According to DFT (r2SCAN), Cr1 V1 W6 [Pmmm, orthorhombic] (periodic 1/1 multilayer) has a mean distance from Cr to its 8 nearest neighbours of 2.679 Å.